| compound | symmetry | measured | functional | result |
|---|---|---|---|---|
| Ba8Sb | I4/mmm | - | r²SCAN | energy above hull 93 meV/atom; cohesive energy 2.37 eV/atom; states at Fermi level 0.74 per eV per atom; unenhanced Sommerfeld coefficient 15.75 mJ/(mol K²); density 3.95 g/cm³; formation energy with spin-orbit coupling -0.279 eV/atom |
| NaEuPd4 | F-43m | - | r²SCAN | energy above hull 0.0 meV/atom; cohesive energy 3.79 eV/atom; states at Fermi level 1.07 per eV per atom; unenhanced Sommerfeld coefficient 15.18 mJ/(mol K²); density 8.92 g/cm³ |
| Sr2FeAlO6 | Fm-3m | - | r²SCAN+U | energy above hull 59 meV/atom; states at Fermi level 0.07 per eV per atom; unenhanced Sommerfeld coefficient 1.5 mJ/(mol K²); density 5.44 g/cm³ |
| La₈Si₅Sb | I4̄ | - | r²SCAN | energy above hull 4 meV/atom; cohesive energy 4.95 eV/atom; states at Fermi level 0.71 per eV per atom; unenhanced Sommerfeld coefficient 23.5 mJ/(mol K²); density 5.47 g/cm³; formation energy with spin-orbit coupling -0.859 eV/atom |
| ZnFe₂MoN | P4/mmm | - | r²SCAN | energy above hull 137 meV/atom; cohesive energy 4.34 eV/atom; states at Fermi level 0.53 per eV per atom; unenhanced Sommerfeld coefficient 6.20 mJ/(mol K²); density 8.00 g/cm³ |
| VMnFe4 | P2/c | - | r²SCAN | energy above hull 119 meV/atom; cohesive energy 4.40 eV/atom; states at Fermi level 0.64 per eV per atom; unenhanced Sommerfeld coefficient 9.00 mJ/(mol K²); density 7.44 g/cm³ |
| Ga₄Ca₃Sr₂ | P2₁/c | - | r²SCAN | energy above hull 34 meV/atom; cohesive energy 2.81 eV/atom; states at Fermi level 0.69 per eV per atom; unenhanced Sommerfeld coefficient 14.58 mJ/(mol K²); density 3.51 g/cm³ |
| FeBaAsO | P4/nmm | - | r²SCAN | energy above hull 289 meV/atom; cohesive energy 4.34 eV/atom; states at Fermi level 0.69 per eV per atom; unenhanced Sommerfeld coefficient 6.52 mJ/(mol K²); density 5.23 g/cm³ |
| InSb₂Se | Cm | - | r²SCAN+rVV10 | energy above hull 95 meV/atom; cohesive energy 2.97 eV/atom; states at Fermi level 0.24 per eV per atom; unenhanced Sommerfeld coefficient 2.24 mJ/(mol K²); density 6.34 g/cm³; formation energy with spin-orbit coupling -0.231 eV/atom |
| Ga₈Pd₃Y₃ | Immm | - | r²SCAN | energy above hull 0.0 meV/atom; cohesive energy 4.16 eV/atom; states at Fermi level 0.37 per eV per atom; unenhanced Sommerfeld coefficient 12.2 mJ/(mol K²); density 7.53 g/cm³ |
| AlInTiHf | P4mm | - | r²SCAN | energy above hull 38 meV/atom; cohesive energy 4.59 eV/atom; states at Fermi level 0.71 per eV per atom; unenhanced Sommerfeld coefficient 6.64 mJ/(mol K²); density 8.15 g/cm³; formation energy with spin-orbit coupling -0.337 eV/atom |
| Ir₂Nb₅Ta₅ | C2/m | - | r²SCAN | energy above hull 79 meV/atom; cohesive energy 7.46 eV/atom; states at Fermi level 0.50 per eV per atom; unenhanced Sommerfeld coefficient 14.2 mJ/(mol K²); density 14.07 g/cm³; formation energy with spin-orbit coupling -0.287 eV/atom |
| Al₂Ga₈Zn | P4/mmm | - | r²SCAN | energy above hull 154 meV/atom; cohesive energy 2.70 eV/atom; states at Fermi level 0.37 per eV per atom; unenhanced Sommerfeld coefficient 9.6 mJ/(mol K²); density 5.77 g/cm³ |
| MnCo3 | Fm-3m | - | r²SCAN | energy above hull 18 meV/atom; cohesive energy 4.45 eV/atom; states at Fermi level 0.65 per eV per atom; unenhanced Sommerfeld coefficient 6.16 mJ/(mol K²); density 8.36 g/cm³ |
| Zr2CuGa3 | Cm | - | r²SCAN | energy above hull 0.0 meV/atom; cohesive energy 4.56 eV/atom; states at Fermi level 0.33 per eV per atom; unenhanced Sommerfeld coefficient 4.68 mJ/(mol K²); density 7.49 g/cm³ |
| Ta3P | P42/n | density = 14.746 g/cm³ (X-ray) | r²SCAN | energy above hull 0.0 meV/atom; cohesive energy 7.48 eV/atom; states at Fermi level 0.50 per eV per atom; unenhanced Sommerfeld coefficient 4.72 mJ/(mol K²); density 14.68 g/cm³; formation energy with spin-orbit coupling -0.684 eV/atom |
| PuMg2As2 | P-3m1 | - | r²SCAN | energy above hull 0.0 meV/atom; cohesive energy 3.48 eV/atom; states at Fermi level 0.38 per eV per atom; unenhanced Sommerfeld coefficient 4.50 mJ/(mol K²); density 6.35 g/cm³; formation energy with spin-orbit coupling -0.975 eV/atom |
| NiCoY₂ | Amm2 | - | r²SCAN | energy above hull 47 meV/atom; cohesive energy 4.60 eV/atom; states at Fermi level 0.61 per eV per atom; unenhanced Sommerfeld coefficient 5.72 mJ/(mol K²); density 5.93 g/cm³ |
| PdCo₂La₂P₄ | P4̄m2 | - | r²SCAN | energy above hull 62 meV/atom; cohesive energy 4.93 eV/atom; states at Fermi level 0.34 per eV per atom; unenhanced Sommerfeld coefficient 7.11 mJ/(mol K²); density 6.63 g/cm³ |
| Rh₅La₂Ge₄ | Fmmm | - | r²SCAN | energy above hull 75 meV/atom; cohesive energy 5.46 eV/atom; states at Fermi level 0.48 per eV per atom; unenhanced Sommerfeld coefficient 12.4 mJ/(mol K²); density 8.77 g/cm³ |
| Bi₂GaIn₃ | Pmc2₁ | - | r²SCAN+rVV10 | energy above hull 97 meV/atom; cohesive energy 2.61 eV/atom; states at Fermi level 0.35 per eV per atom; unenhanced Sommerfeld coefficient 4.92 mJ/(mol K²); density 8.36 g/cm³; formation energy with spin-orbit coupling 0.074 eV/atom |
| Zr6MoTe2 | P-62m | - | r²SCAN | energy above hull 41 meV/atom; cohesive energy 5.41 eV/atom; states at Fermi level 0.84 per eV per atom; unenhanced Sommerfeld coefficient 17.91 mJ/(mol K²); density 7.54 g/cm³; formation energy with spin-orbit coupling -0.484 eV/atom |
| In₅ZnSe₈ | F4̄3m | - | r²SCAN+rVV10 | energy above hull 45 meV/atom; cohesive energy 3.27 eV/atom; states at Fermi level 0.20 per eV per atom; unenhanced Sommerfeld coefficient 6.6 mJ/(mol K²); density 5.84 g/cm³ |
| ScSrBaO₄ | I4mm | - | r²SCAN | energy above hull 107 meV/atom; cohesive energy 5.74 eV/atom; states at Fermi level 0.52 per eV per atom; unenhanced Sommerfeld coefficient 8.54 mJ/(mol K²); density 5.01 g/cm³ |